Computed values

| crystal | space group | case | functional | remark | result |
|---|---|---|---|---|---|
| In2SiO5 | #63 | - | PET-OMAD-S (machine-learned potential) | - | minimum optical phonon frequency ω_min at the Γ point (imaginary modes negative) -184.3 1/cm |
| AlZnTi | #194 | - | PET-OMat-S (machine-learned potential) | - | minimum optical phonon frequency ω_min at the Γ point (imaginary modes negative) 91.65 1/cm |
| CuNiSr2 | #160 | - | DFT (PBEsol) | - | minimum optical phonon frequency ω_min at the Γ point (imaginary modes negative) 75.06 1/cm; e-ph resistivity at 300 K (I ∥ ab) 11.65 μΩ-cm; phonon resistivity ρ_ph parallel to c at T = 300 K 13.05 μΩ-cm; λ_e-ph 0.157; conduction-electron mean free path at 300 K 14.50 nm |
| Mn3Al2Nb | #123 | - | HSE06 hybrid DFT | - | minimum optical phonon frequency ω_min at the Γ point (imaginary modes negative) 121.3 1/cm |
| La2Na2SSe3 | #156 | - | r2SCAN meta-GGA | - | minimum optical phonon frequency ω_min at the Γ point (imaginary modes negative) 17.46 1/cm; direction-averaged optical dielectric constant 5.099; n_avg (long-wavelength limit, mean over directions) 2.258; n_e − n_o -0.242 |
| Al2GaScN4 | #111 | (001)-plane biaxial strain: +1.5% | DFT (PBEsol) | - | minimum optical phonon frequency ω_min at the Γ point (imaginary modes negative) 203.7 1/cm; average κ_L at 300 K 61.64 W/m-K; lattice thermal conductivity perpendicular to the c axis at 300 K 62.35 W/m-K; lattice contribution to the c-axis thermal conductivity at 300 K 60.22 W/m-K; mean κ_lat of the monoisotopic crystal at T = 300 K 63.02 W/m-K |
| Cs2GeF6 | Fm-3m | - | DFT (PBEsol) | - | minimum optical phonon frequency ω_min at the Γ point (imaginary modes negative) 59.61 1/cm |
| strontium thioaluminate | #97 | - | r2SCAN meta-GGA | - | minimum optical phonon frequency ω_min at the Γ point (imaginary modes negative) 63.08 1/cm; average κ_L at 300 K 4.263 W/m-K; lattice thermal conductivity perpendicular to the c axis at 300 K 1.964 W/m-K; lattice contribution to the c-axis thermal conductivity at 300 K 8.860 W/m-K; mean κ_lat of the monoisotopic crystal at T = 300 K 4.296 W/m-K |
| KNaCdSe2 | I-4m2 | on the lattice of KNaCdTe2 | r2SCAN meta-GGA | - | minimum optical phonon frequency ω_min at the Γ point (imaginary modes negative) -42.68 1/cm; direction-averaged optical dielectric constant 4.435; n_avg (long-wavelength limit, mean over directions) 2.106 |
| CdZnBe2Te4 | #6 | - | optPBE-vdW | - | minimum optical phonon frequency ω_min at the Γ point (imaginary modes negative) 36.60 1/cm |
| SnSi7 | Cm | +0.8% biaxial strain in the (001) plane | HSE06 hybrid DFT | - | minimum optical phonon frequency ω_min at the Γ point (imaginary modes negative) 80.01 1/cm |
| Al3Ir3TiHf2Mg3 | #44 | (001)-plane biaxial strain: +1.5% | r2SCAN meta-GGA | - | minimum optical phonon frequency ω_min at the Γ point (imaginary modes negative) 77.52 1/cm; direction-averaged optical dielectric constant 17.53; n_avg (long-wavelength limit, mean over directions) 4.187 |
| wurtzite magnesium selenide | - | - | r2SCAN meta-GGA | - | minimum optical phonon frequency ω_min at the Γ point (imaginary modes negative) 60.67 1/cm; average κ_L at 300 K 25.22 W/m-K; lattice thermal conductivity perpendicular to the c axis at 300 K 23.98 W/m-K; lattice contribution to the c-axis thermal conductivity at 300 K 27.69 W/m-K; mean κ_lat of the monoisotopic crystal at T = 300 K 27.96 W/m-K |
| K2LiInBr2Cl4 | P1 | - | r2SCAN meta-GGA | - | minimum optical phonon frequency ω_min at the Γ point (imaginary modes negative) 27.65 1/cm; direction-averaged optical dielectric constant 2.450; n_avg (long-wavelength limit, mean over directions) 1.565 |
| Rb4I3BrF4 | Amm2 | +1.5% uniaxial strain along [001], other dimensions held | DFT (PBEsol) | - | minimum optical phonon frequency ω_min at the Γ point (imaginary modes negative) 29.46 1/cm; direction-averaged optical dielectric constant 3.016; n_avg (long-wavelength limit, mean over directions) 1.737 |
| nickel stannate | #148 | uniaxially strained by -1.5% along [11-20] | PET-OMat-S (machine-learned potential) | - | minimum optical phonon frequency ω_min at the Γ point (imaginary modes negative) 137.9 1/cm |
| MgZn4S4Se | R3m | +1% biaxial strain in the (0001) plane | r2SCAN meta-GGA | - | minimum optical phonon frequency ω_min at the Γ point (imaginary modes negative) 43.68 1/cm; direction-averaged optical dielectric constant 5.226; n_avg (long-wavelength limit, mean over directions) 2.286; n_e − n_o -0.035 |
| Rb2TeS2 | Cmc21 | - | PET-OMat-S (machine-learned potential) | - | minimum optical phonon frequency ω_min at the Γ point (imaginary modes negative) 34.04 1/cm |
| Mo2Si | #140 | - | HSE03 | - | minimum optical phonon frequency ω_min at the Γ point (imaginary modes negative) 136.6 1/cm |
| nickel nitride | #182 | (10-10)-plane biaxial strain: +1.2% | r2SCAN meta-GGA | - | minimum optical phonon frequency ω_min at the Γ point (imaginary modes negative) 137.7 1/cm |
| nickel disilicide | #225 | +4.5% shear, axes [110] and [001] | GFN1-xTB (tight binding) | - | minimum optical phonon frequency ω_min at the Γ point (imaginary modes negative) 160.1 1/cm |
| ScSbFe2O6 | #146 | keeping the ScSbNi2O6 lattice | r2SCAN meta-GGA | - | minimum optical phonon frequency ω_min at the Γ point (imaginary modes negative) -876.3 1/cm |
| Rh2CdZn3 | Cmmm | - | DFT (PBEsol) | - | minimum optical phonon frequency ω_min at the Γ point (imaginary modes negative) 105.9 1/cm |
| InAl2P3 | #182 | (10-10)-plane biaxial strain: -3.6% | HSE06 hybrid DFT | doubtful | minimum optical phonon frequency ω_min at the Γ point (imaginary modes negative) -70.94 1/cm |
| PtSn2S3Se3 | #156 | uniaxially strained by -2.4% along [0001] | PET-OMat-S+D3(BJ) (machine-learned potential) | - | minimum optical phonon frequency ω_min at the Γ point (imaginary modes negative) 29.34 1/cm |
| Al9Cu2Sr | #191 | - | DFT (PBEsol) | - | minimum optical phonon frequency ω_min at the Γ point (imaginary modes negative) -71.84 1/cm |
| TiTaN2 | #150 | - | PET-OMAD-S (machine-learned potential) | - | minimum optical phonon frequency ω_min at the Γ point (imaginary modes negative) 152.7 1/cm |
| CdTlSbCl6 | #149 | - | MACE-MPA-0 (machine-learned potential) | - | minimum optical phonon frequency ω_min at the Γ point (imaginary modes negative) 30.04 1/cm |
| InAu5Ca4 | #123 | - | DFT (PBEsol) | - | minimum optical phonon frequency ω_min at the Γ point (imaginary modes negative) 27.69 1/cm |
| NaGaSe2 | P-3m1 | - | DFT (PBEsol) | - | minimum optical phonon frequency ω_min at the Γ point (imaginary modes negative) 105.5 1/cm |
| InSc2N3 | #139 | pressurized to 10 GPa | DFT (PBEsol) | - | minimum optical phonon frequency ω_min at the Γ point (imaginary modes negative) 137.5 1/cm; average κ_L at 300 K 24.04 W/m-K; lattice thermal conductivity perpendicular to the c axis at 300 K 27.66 W/m-K; mean κ_lat of the monoisotopic crystal at T = 300 K 24.07 W/m-K |
| Ag2ScYSr2Se6 | #8 | - | DFT (PBEsol) | - | minimum optical phonon frequency ω_min at the Γ point (imaginary modes negative) 12.76 1/cm |